1. CsPbBr3 (Cmcm), Se substituting for Br (4-fold site), 1 in 18: HSE06 (remark: doubtful: it includes the strain energy of another functional's geometry) ΔE_sub 2.7 eV